Y$_2$PtGa$_8$ in P4/mmm, No. 123 by r2SCAN → Re(ε) at 633 nm -7.2, imaginary permittivity ε″ at 633 nm 24
TaTe$_4$I in P-1, No. 2 by r2SCAN+rVV10 → principal component of the electric field gradient at the tantalum site 10.3 ×10²¹ V/m², asymmetry parameter of the electric field gradient at Ta 0.19, size of the Ta NMR quadrupolar coupling C$_Q$ 787 MHz, maximum tantalum nuclear quadrupole resonance (NQR) frequency 168 MHz, principal component of the electric field gradient at the iodine site -34.5 ×10²¹ V/m², asymmetry parameter of the electric field gradient at I 0.24
TlUTeO6 in Imma by r2SCAN → absolute local spin moment on U including SOC 0.82 Bohr magnetons
Lu2Ti1.3Sn0.7O7 in Fd-3m, random alloy by r2SCAN → average nearest-neighbor distance d(Ti–O) 1.95 Å, average nearest-neighbor distance d(Sn–O) 2.04 Å
Zn$_2$Hg$_3$Te$_5$ in I-4m2, No. 119 by HLE16 → directional harmonic mean hole mass ⟨1/m$_h$*⟩⁻¹ 0.142 m_e
YMg$_5$Rh$_6$ in Cmmm, No. 65 by r2SCAN (remark: metallic, and in good metals electrons carry most of the heat) → Pugh ratio (K/G) 2.04, speed of sound (longitudinal) 5.28 km/s, shear-wave speed c$_s$ 2.87 km/s, mean sound velocity v$_m$ 3.21 km/s, θ$_{Debye}$ 382 K, κ$_{ph}$,min 0.98 W m-1 K-1
Y2Be2FeSi2O10 in P21/c by r2SCAN+U → Pugh ratio (K/G) 1.71, speed of sound (longitudinal) 8.00 km/s, shear-wave speed c$_s$ 4.58 km/s, mean sound velocity v$_m$ 5.09 km/s, θ$_{Debye}$ 694 K, κ$_{ph}$,min 2.0 W m-1 K-1
Cu$_3$SbSe$_3$ in Pnma, No. 62 by r2SCAN → modulus of elasticity in shear 21.7 GPa, modulus of elasticity 58.0 GPa, Poisson's ratio ν 0.33, volumetric mass density 6.28 g/cm³, bulk modulus under hydrostatic loading 56.8 GPa, universal anisotropic index 0.19
Fe$_5$Rh$_4$Ir in P4/mmm, No. 123 by r2SCAN + spin-orbit coupling → magnetic anisotropy constant K 0.44 MJ/m³, magnetic anisotropy energy (MAE) 0.073 meV per magnetic atom, magnetocrystalline anisotropy field μ₀H_A 0.57 T, hardness parameter κ 0.39, theoretical limit of the magnetic energy product (BH)_max 612 kJ/m³, spin part of the magnetisation 1.92 T
amorphous Si61Y39 oxynitride with 57% N by r2SCAN+rVV10 (remark: a learned potential made the glass; this method failed its lab check; its conductivities tend to be low) → vibrational thermal conductivity at 600 K in the Allen–Feldman model 1.02 W m-1 K-1
Ru$_2$VGe in Fm-3m, No. 225 by revPBE → net magnetic moment μ 0.25 μB/atom
Ag$_2$InGaO$_4$ in P2/m, No. 10, temperature: 300 by HSE06 → lattice thermal conductivity (LTC) along the highest-LTC direction, HSE06-BTE, 300 K 21.62 W m-1 K-1, Tr(κ$_L$)/3 of the isotope-pure crystal at 300 K from the phonon Boltzmann equation with HSE06 13.95 W m-1 K-1, four-phonon scattering fraction for heat-carrying phonons at 300 K (BTE, HSE06) 16.1 %, phonon mean-free-path at a normalised accumulated thermal conductivity of 0.5 at 300 K (Peierls–Boltzmann equation, HSE06) 91.7 nm, a-axis lattice thermal conductivity at 300 K (BTE, HSE06) 10.87 W m-1 K-1, κ$_L$ along b at 300 K (BTE, HSE06) 9.17 W m-1 K-1
orthorhombic FeB$_4$, (0 0 1) slab, 6.0 Å film by r2SCAN → net magnetic moment μ 0.14 μB/atom
MoNi$_3$Rh$_3$ in P6$_3$/m, No. 176 by r2SCAN → shortest Ni–Ni distance 2.51 Å, closest Ni–Rh contact distance 2.53 Å, closest Mo–Rh contact distance 2.63 Å
tetragonal Si$_3$Ge (110) [diamond structure (100)] with a cubic CaS (100) overlayer by r2SCAN+rVV10 with HSE06 band edges → valence band offset E$_v$(CaS) − E$_v$(Si$_3$Ge) -2.31 eV, conduction band offset E$_c$(CaS) − E$_c$(Si$_3$Ge) 0.261 eV
K$_3$RbAg$_2$Bi$_2$ in Pm, No. 6 by PET-OMat-S+D3(BJ) (machine-learned potential) → lowest optical phonon frequency at Γ (imaginary shown as negative) 43.59 cm-1